Experiment gives unstrained CdS (phase not stated) an electron mass of 0.21 m_e (weighted average over directions). GLLB-SC predicts that zinc-blende CdS (F-43m) (-2.25% biaxial strain in the (111) plane) has an electron band mass of 0.17 m_e.
DFT-r2SCAN predicts that Na2Ti(BO3)2 (R-3) has an electron band mass of 2.86 m_e.
GLLB-SC gives KNa₂CuO₂ (potassium sodium copper oxide) (I4mm) (pressure: 12 GPa) an electron band mass of 0.99 m_e.
As measured, unstrained ZnSe (F-43m) has an electron mass of 0.14 m_e (298 K). WC gives zinc-blende ZnSe (F-43m) (+1% uniaxial strain along [001]) an electron band mass of 0.09 m_e.
vdW-DF gives ordered Al₀.₂₅In₀.₇₅N (P4̄3m) an electron band mass of 0.06 m_e.
PBE+D3(BJ) gives a nanosheet of α-GaTe (2 ML) an electron band mass of 0.25 m_e.
DFT-PBEsol gives Li₂CuSb (lithium copper antimonide) (F4̄3m) (uniaxial ε_[111] = +2%, ε⊥ = 0) an electron band mass of 0.47 m_e.
DFT-r2SCAN predicts that Cs₃SbO₃ (P2₁3) has an electron band mass of 2.41 m_e.
In experiments on InP (zincblende, F-43m) at ambient pressure, the electron mass is 0.077 m_e (300 K). DFT-PBEsol predicts that zincblende InP (pressure: 2 GPa) has an electron band mass of 0.06 m_e.
DFT-r2SCAN gives NaN₃ (sodium nitride) (R3̄m) (+1% strain applied along the [0001] axis) (remark: doubtful) an electron band mass of 1.46 m_e.
DFT-r2SCAN gives SbAlO3 (P4mm) an electron band mass of 0.34 m_e.
DFT-r2SCAN gives ordered MoS₀.₅Se₁.₅ (P3m1) (uniaxial ε_[0001] = +3.6%, ε⊥ = 0) an electron band mass of 0.70 m_e.
DFT-PBEsol predicts that B4 MgS has an electron band mass of 0.26 m_e.
DFT-PBE gives a sheet of PbCl2 an electron band mass of 0.42 m_e.
Measurements on GaAs (zincblende, F-43m) at ambient pressure find an electron mass of 0.0665 m_e. DFT-PBE gives cubic GaAs (pressure: 2 GPa) an electron band mass of 0.02 m_e.
mBJ gives cristobalite-type BAsO₄ (I4̄) (pressure: 5 GPa) an electron band mass of 0.88 m_e.
DFT-PBEsol predicts that smithsonite (ZnCO3) (R-3c) (+1.5% biaxial strain in the (0001) plane) has an electron band mass of 0.65 m_e.
r2SCAN+rVV10 predicts that Ag₂HgSI₂ (Cmc2₁) has an electron band mass of 0.28 m_e.
DFT-PBEsol predicts that YAlN₂ (yttrium aluminum nitride) (P4/nmm) (remark: doubtful: the gap is so narrow that the bands may be inverted) has an electron band mass of 0.20 m_e.
Experimentally, SnO2 (P42/mnm) has an electron mass of 0.3 m_e (density-of-states). revPBE+D3(BJ) predicts that rutile SnO2 (P42/mnm) has an electron band mass of 0.14 m_e.
PBE+D3(BJ) gives ordered In₀.₇₅Ga₀.₂₅Se₀.₇₅S₀.₂₅ (P3m1) (-3% biaxial strain parallel to (0001)) an electron band mass of 0.12 m_e.
DFT-PBE predicts that ordered BaZr₀.₅Ti₀.₅O₃ (Pmm2) (-1% biaxial strain parallel to (001)) has an electron band mass of 0.70 m_e.
optB88-vdW predicts that ordered In₀.₅Al₀.₅P (P4̄m2) (in the GaAlP₂ lattice) has an electron band mass of 0.33 m_e.
DFT-r2SCAN predicts that CsKAsP₂ (Fmmm) has an electron band mass of 0.83 m_e.